crystal; space group; system; theory; result
NiSr2Si2; #12; -; r2SCAN; compression modulus 47 GPa
Zr2Fe3Ge; P63/mmc; -; r2SCAN; formation energy -0.4 eV per atom
Fe9AcSi4; #140; -; r2SCAN; average volume per atom 14 Å³/atom
4H-SiC; #186; Va_C–Va_C pair; r2SCAN; pair binding energy (positive if bound) for Va_C′ + Va_C′ ⇌ (Va_C–Va_C)′′ 1.85 eV